Simulation summary

Q: What does r2SCAN+rVV10 with HSE06 band edges give for Cr(100) on hexagonal Si3N4(10-10) (remark: this method failed a lab check: a barrier's change between two metals on one substrate)?
A: The Schottky barrier to the conduction band is 3.47 eV and the Schottky barrier to the valence band is 2.32 eV.

Q: What does DFT-r2SCAN give for Al12Zn3Ge (space group #123)?
A: The elastic modulus c11 is 117 GPa, the elastic modulus c12 is 75.7 GPa, the elastic modulus c13 is 69.1 GPa, the elastic modulus c33 is 124 GPa, the elastic modulus c44 is 32.8 GPa and the elastic modulus c66 is 28.4 GPa.

Q: What does SevenNet-l3i5+D3(BJ) (machine-learned potential) give for Ga4In2PSb5 (space group #156) (constrained to the In2Ga4PAs5 lattice) (remark: without LO-TO splitting)?
A: The highest optical phonon frequency at Γ is 423 cm^-1.

Task: estimate the DFT-r2SCAN result for Ir4RhY2Ge3 (space group #115).
Answer: EFG tensor eigenvalue Vzz for Y -2.78 ×10²¹ V/m², ηQ(Y) 0.58 and ηQ(Rh) 0.00

Task: estimate the DFT-r2SCAN result for the 193Ir Mössbauer spectrum of CaLa2IrO6 (space group P21/c).
Answer: isomeric shift of iridium referred to Ir metal -1.05 mm/s

Q: What does r2SCAN shifted to the HSE06 gap give for IrTlRbF6 (space group #163)?
A: The theoretical onset–gap separation (E_onset − E_gap) is 0.04 eV, the direct absorption onset at α = 10 μm⁻¹ is 3.24 eV, the α at 589 nm (direct transitions only) is 0.00 per μm and the ideal solar cell efficiency for a 0.5 μm thick absorber with direct absorption only is 6.9 %.

Task: estimate the DFT-r2SCAN result for CaScSe2 (space group P4/nmm).
Answer: dip position in the reflection spectrum 610 nm and minimum reflectance of the dip 6 %

Q: What does DFT-r2SCAN give for CuGe (space group #194)?
A: The magnitude of CQ(Ge) is 21.1 MHz and the highest ν_NQR(Ge) is 3.51 MHz.

Q: What does r2SCAN+rVV10 give for sulphur dioxide (SO2) (space group #41)?
A: The E_f is -1.1 eV atom⁻¹.

Q: What does r2SCAN+U give for Ni2Fe3NbP6O24 (space group #146)?
A: The V/N is 12 Å^3/atom.

Task: estimate the r2SCAN+rVV10 result for C20H36Sn2 (space group #2).
Answer: hole effective mass at 7° from the a axis 2.1 m₀, effective mass of holes at 6° to the c-axis 9.6 m₀ and hole mass mh along the reciprocal axis b* 42 m₀

Task: estimate the DFT-r2SCAN result for InMg5 (space group #189).
Answer: N(E) within ~0.2 eV of EF 0.450 states/eV per atom, Drude plasma energy ħω_p averaged over directions 7.123 eV, unscreened plasma energy in the basal plane 7.228 eV, Drude plasma energy ħω_p along the c axis 6.907 eV, ρ0λ averaged over transport directions 10.00 10⁻¹⁶ Ω m² and in-plane ρ0 × λ (⊥ c) 10.02 10⁻¹⁶ Ω m²

Task: estimate the DFT-PBEsol result for Sr5TeSe4 (space group #139) (at a pressure of 1 GPa) (remark: without LO-TO splitting).
Answer: highest optical phonon frequency at Γ 181 cm^-1

Q: What does DFT-r2SCAN give for Ga2Mg3Y (space group #71)?
A: The V/N is 22 Å^3/atom.

Task: estimate the DFT-r2SCAN result for CuTa4P (space group #124).
Answer: dip position in the reflection spectrum 670 nm and minimum reflectance of the dip 54 %

Q: What does DFT-r2SCAN give for IrNb2Ti (space group #40)?
A: The avg. Bader charge (Ti) is 1.20 e, the avg. Bader charge (Nb) is 0.62 e and the avg. Bader charge (Ir) is -2.43 e.

Task: estimate the r2SCAN+rVV10 result for P63/mmc Zr(10-10) on Pm-3m YAg(110), fit 2.
Answer: W_sep 2.58 J/m², shortest film–substrate distance 2.77 angstrom and work function of Zr minus that of YAg 0.305 eV

Task: estimate the DFT-PBEsol result for Ti2NaCl6 (space group #162) (remark: doubtful: it relaxed to a cell whose proportions differ from the given one's by over 8%).
Answer: lowest zone-center optical phonon frequency (negative if imaginary) 79.99 cm^-1

Task: estimate the revTPSS result for Lu4Sb2BiAs (space group #166) ((1,1) superlattice).
Answer: theoretical Eg 0.0 eV

Q: What does r2SCAN+rVV10 with HSE06 band edges give for Sb-site Te (TeSb) in SbAs3Se6 (space group #11)?
A: The (-/+) transition level above the valence band is 0.42 eV and the (-/+) transition level below the conduction band is 0.52 eV.

Q: What does r2SCAN+rVV10 give for a film of Pb2ZrTiO6(110) [perovskite (100)] on SrMg2Sb2(0001)?
A: The W_sep is 1.29 J/m², the shortest film–substrate distance is 2.05 angstrom and the interfacial dipole is -0.92 eV.

Task: estimate the DFT-r2SCAN result for La2HfVN5 (space group Cmc21).
Answer: G 62.3 GPa, modulus of elasticity in tension 162 GPa, Poisson's ratio (μ) 0.30, mass per unit volume 7.42 g/cc, hydrostatic bulk modulus 135 GPa and universal anisotropy index A^U 1.2

Task: estimate the rMS-RPBEl result for a neutral Ir vacancy (site 1 of 4) in ScHf2Ir9 (space group P4/mmm) (24-atom cell, from the pure elements) (remark: doubtful: it includes the strain energy of another functional's geometry).
Answer: formation energy E_f 2.8 eV

Task: estimate the r2SCAN with HSE06 band edges result for antisite Ru on the Y sublattice (RuY) in RuYNaH6 (space group #216) (remark: further charges may be stable).
Answer: (0/+) donor level above the valence band 1.80 eV, (0/+) donor level below the conduction band 2.15 eV, (-/0) acceptor level above the valence band 2.40 eV, (-/0) acceptor level below the conduction band 1.55 eV, (2-/-) double acceptor level above the valence band 3.52 eV and (2-/-) double acceptor level below the conduction band 0.43 eV

Task: estimate the r2SCAN+rVV10 result for Bi3SbSe6 (space group P21/m).
Answer: bulk modulus K 31 GPa

Task: estimate the DFT-r2SCAN result for TlInF6 (space group #143) (remark: doubtful: it relaxed to a cell whose proportions differ from the given one's by over 8%).
Answer: reciprocal of the direction-averaged inverse hole effective mass 2.608 m₀ and energy relative to the R-3 ordering -0.944 meV per atom

Task: estimate the r2SCAN+U+rVV10 result for Cs2CrCl4 (space group I4/mmm).
Answer: bulk modulus K 23 GPa

Task: estimate the DFT-r2SCAN result for the (001) surface of CrNb5Se8 (space group Pm).
Answer: E_surf 0.4 J/m²

Task: estimate the DFT-HSE06 result for the (11-20) surface of LaAgO2 (space group P63/mmc) (ending in LaAgO2 over LaAgO2, from the bulk band edges).
Answer: surface ionization potential 5.2 eV

Task: estimate the MACE-MPA-0 (machine-learned potential) result for Lu2MgSiO6 (space group #148).
Answer: shear modulus (VRH average) 69.67 GPa, Hill-averaged Young's modulus 172.8 GPa, elastic tensor component C11 271.8 GPa, elastic tensor component C12 88.96 GPa, elastic tensor component C13 15.62 GPa and elastic tensor component C33 229.9 GPa

Task: estimate the r2SCAN+rVV10 result for a film of Cu2ZnGeSe4(001) on CaMg2Bi2(0001).
Answer: W_sep 0.77 J/m² and shortest film–substrate distance 2.59 angstrom

Task: estimate the DFT-r2SCAN result for La2Au4Sn3Ge (space group P-4m2).
Answer: Fermi-level DOS including spin-orbit effects 0.37 per eV per atom